Calculated properties

compound, symmetry, case, method, remark, result, measured
InGa2P2Sb, Imm2, -, DFT (PBEsol), -, energy of formation -0.2 eV/atom, -
Li2Tl2GeTe4, Fmm2, -, HSEsol, -, net moment 0.0 μB/atom, -
dysprosium vanadate, I4_1/amd, -, HSEsol, -, largest spin moment on one atom 4.945 μB, "ordered moment 9 μB (for Dy, 1.85 K)"
PbCd2UO6, R-3, -, r2SCAN shifted to the HSE06 gap, -, refractive index at 589 nm (across c) 2.27; refractive index at 589 nm (along c) 2.28, -
ErAgSn, P-62m, -, DFT (r2SCAN), -, states at the Fermi level per eV per atom of its element (Er 5d) 0.26; states at the Fermi level per eV per atom of its element (Ag 4d) 0.017; states at the Fermi level per eV per atom of its element (Sn 5s) 0.003; states at the Fermi level per eV per atom of its element (Sn 5p) 0.091, -
trimolybdenum phosphide, I-42m, -, DFT (r2SCAN), -, unscreened plasma energy of free electrons 2.64 eV; least unscreened plasma energy over polarisations 2.44 eV; plasmonic quality −ε1/ε2 at 633 nm 0.05; sunlight absorbed by an opaque piece 35 %; daylight through a 10 nm film 13 %; mean interband ε2 from 800 to 2500 nm 66, -
ordered In0.8Al0.2P0.4As0.6, R3m, -, DFT (r2SCAN), -, energy of formation -0.4 eV/atom, -
Ta5Rh, Cmmm, -, DFT (r2SCAN), -, "density of states within about 0.2 eV of the Fermi level 0.713 states/eV per atom; Drude plasma energy (mean over directions) 5.507 eV; resistivity times mean free path, ρλ (mean over directions) 9.580 10⁻¹⁶ Ω m²", -
Zr2MnCu, Immm, +3% biaxial strain in the (001) plane, DFT (r2SCAN), -, "density of states within about 0.4 eV of the Fermi level 0.823 states/eV per atom; energy relative to the unstrained cell 19.38 meV/atom; mean in-plane stress, positive in tension 6.277 GPa", -
CsKNa2Se2, P4mm, -, DFT (PBEsol), doubtful, lowest optical phonon at the zone centre (negative if imaginary) 61.16 cm⁻¹, -
Pu(IO3)4, P42/n, -, r2SCAN+rVV10, -, net moment 0.2 μB/atom, -
iron monosilicide, Pm-3m, "Ni_Fe, 1 in 16", rMS-RPBEl, doubtful: it includes the strain energy of another functional's geometry, substitution energy 0.9 eV, -
LaRuZn11, C2/m, -, DFT (r2SCAN), -, elastic constant (C44) 77.4 GPa; elastic constant (C55) 41.7 GPa; elastic constant (C66) 32.5 GPa; elastic constant (C15) -0.3 GPa; elastic constant (C25) -1.8 GPa; elastic constant (C35) 7.4 GPa, -
La5B2O2N4, C2/m, -, DFT (r2SCAN), -, states at the Fermi level per eV per atom of its element (La 5d) 0.39; states at the Fermi level per eV per atom of its element (La 4f) 0.081; states at the Fermi level per eV per atom of its element (B 2p) 0.089; states at the Fermi level per eV per atom of its element (O 2p) 0.034; states at the Fermi level per eV per atom of its element (N 2p) 0.050, -
gamma-germanium telluride, -, -, hybrid DFT (HSE06), -, computed least direct gap 0.60 eV, -
crystalline NbTa on amorphous Al2O3 with 2 O/nm² between them, -, -, r2SCAN with HSE06 band edges, a learned potential made the glass; doubtful, hole barrier 4.382 eV, -
ordered MgSn0.5Si0.5P2, I-4, Ni_Sn, r2SCAN with HSE06 band edges, -, emission width at 300 K (electron capture at charge 0) 0.27 eV, -
sodium yttrium orthosilicate, Pnma, -, DFT (r2SCAN), -, field gradient Vzz (Si) -2.26 ×10²¹ V/m²; field gradient's asymmetry (Si) 0.99, -
ordered Cs0.5Rb0.5AlS2, C2, -2% uniaxial strain along [010], DFT (PBEsol), without LO-TO splitting, top optical phonon 519 cm-1, -
NbPtGe, Pnma, "(001) slab, Nb-terminated, with Ge beneath", DFT (r2SCAN), -, tensile surface stress averaged over directions 4.0 N/m, -
potassium tetrafluoroargentate(III), I4/mcm, "Au_Ag, 1 in 4", DD-RSH-CAM, -, computed widest gap near the Fermi level 7.648 eV; computed gap between filled and empty levels 7.648 eV, -
Pm-3m Ca3BiN(100) on Fm-3m LaP(100), -, -, r2SCAN+rVV10, -, work of separation 1.09 J/m²; shortest distance across 2.34 Å, -
HfZr5NbN7, R3m, "Hf_Zr^× (site 4 of 5), 42-atom cell, from the pure elements", r2SCAN+SOC, doubtful: it includes the strain energy of another functional's geometry, defect formation energy 0.1 eV, -
K4Pa3UO12, Im-3m, -, DFT (r2SCAN), -, "electrons per atom (filled shells, U 6d) 1.6; band centre from the valence band top (filled shells, U 6d) -4.47 eV; electrons per atom (filled shells, U 5f) 2.6; band centre from the valence band top (filled shells, U 5f) -2.02 eV; electrons per atom (filled shells, O 2p) 4.7; band centre from the valence band top (filled shells, O 2p) -3.57 eV", -
Cd2PbSiP4, I-4, -, "full matrix elements in PBEsol, on HSE06's bands", -, hole mobility from full matrix elements 110 cm²/(V s), -
Mg2SnN, Pbcm, -, DFT (r2SCAN), -, bulk modulus 68 GPa, -
potassium hexafluoromanganate(IV), Fm-3m, -, r2SCAN+U, -, energy above hull 5 meV/atom; density 3.06 g/cm³, "density 2.891 g/cm³ (cubic, K2PtCl6 type, X-ray diffraction)"
amorphous SiO2/HfO2 with an oxide layer of 75% Ba and 25% Ac, -, -, DFT (r2SCAN), a learned potential made the glass, threshold shift -1.21 V; added thickness 3.16 Å; energy per cation from its crystalline oxide -1.26 eV, -
Au2Ni2TeO6, C2/m, on the lattice of Ag2Ni2TeO6, DFT (PBEsol), -, density of states within about 0.4 eV of the Fermi level 0.306 states/eV per atom; spin polarisation near the Fermi level 37.63 %; largest spin moment on one atom 1.441 μB, -
F-43m BeSe(110) on Fm-3m PbSe(110), -, -, r2SCAN+rVV10, -, work of separation 0.353 J/m²; shortest distance across 2.29 Å; interface dipole 1.38 eV, -
AgCuCdSiS4, I-4, "Sb_Cd, 1 in 4", DFT (PBEsol), doubtful, net spin moment of the cell 0.185 μB; largest spin moment on one atom 0.057 μB, -
Sr1.333Ba0.667Ti6O13, C2/m, random alloy, r2SCAN+U, -, volume 13 Å³/atom, -